First-principles data

1. Al₃CrO₆ (aluminum chromium oxide) (space group R32, rhombohedral): r2SCAN+U theoretical least direct gap 4.06 eV